Simulation summary

At the r2SCAN level, Ta3Mn8In (space group P3m1, #156) shows a states at the Fermi level of 0.67 per eV per atom. At the r2SCAN+rVV10 level, CaBi (space group C2/m) shows a states at the Fermi level of 0.20 per eV per atom. According to r2SCAN, BaInSi (space group P63/mmc, #194) has a states at the Fermi level of 0.48 per eV per atom. According to r2SCAN, CaAl12 (space group I4/mmm) has a states at the Fermi level of 0.39 per eV per atom. According to r2SCAN, Pd7SnP2 (space group I4/mmm, #139) has a states at the Fermi level of 0.47 per eV per atom. According to r2SCAN, Au6Ge2Bi (space group C2/m, #12) has a states at the Fermi level of 0.35 per eV per atom. At the r2SCAN level, BaAgIn2 (space group Cmcm, #63) shows a states at the Fermi level of 0.47 per eV per atom. At the r2SCAN level, ZrAgAu (space group P-6m2, #187) shows a states at the Fermi level of 0.64 per eV per atom. According to r2SCAN, Fe3Ni (space group P4/mmm) has a states at the Fermi level of 0.64 per eV per atom. According to r2SCAN, La2Sc2Ge2O (space group I4/mmm, #139) has a states at the Fermi level of 0.40 per eV per atom. At the r2SCAN level, Ca3GaSn3 (space group C2/m, #12) shows a states at the Fermi level of 0.37 per eV per atom. At the r2SCAN level, Ti3Au2Al (space group P4/mmm, #123) shows a states at the Fermi level of 0.56 per eV per atom. At the r2SCAN+rVV10 level, La6TeSe2S3 (space group C2/m, #12) shows a states at the Fermi level of 0.44 per eV per atom. At the r2SCAN level, Ba6IrGa (space group Pm, #6) shows a states at the Fermi level of 0.75 per eV per atom. At the r2SCAN level, Zr2TiIr2In3 (space group Amm2, #38) shows a states at the Fermi level of 0.28 per eV per atom. According to r2SCAN, Sc8Co2Ru (space group C2/m, #12) has a states at the Fermi level of 1.05 per eV per atom. According to r2SCAN, Y2Ni3AuGa4 (space group P-4m2, #115) has a states at the Fermi level of 0.55 per eV per atom. According to r2SCAN, Zr3O (space group P6322, #182) has a states at the Fermi level of 0.69 per eV per atom. At the r2SCAN level, ZrCo4Si2 (space group P42/mnm, #136) shows a states at the Fermi level of 0.71 per eV per atom. According to r2SCAN, TiCoNi (space group P-3m1, #164) has a states at the Fermi level of 0.62 per eV per atom. At the r2SCAN level, LiNiZnGa (space group F-43m, #216) shows a states at the Fermi level of 0.32 per eV per atom. At the r2SCAN level, Ti2Mo (space group I4/mmm, #139) shows a states at the Fermi level of 1.22 per eV per atom. At the r2SCAN level, YPd9Ga2 (space group P4/mmm) shows a states at the Fermi level of 0.66 per eV per atom. According to r2SCAN, Zr9Mo4Ru (space group P63/mmc) has a states at the Fermi level of 0.78 per eV per atom.